Ag₂CdSiTeS₃ (111) (Cm), outermost layer Ag, subsurface S, from the bulk band edges
functional: r²SCAN
surface IP: 5.39 eV

Sr₃GaRhO₆ (11-20) (R-3c), outermost layer 2 Sr, subsurface 2 O, from the bulk band edges
functional: r²SCAN
surface IP: 2.57 eV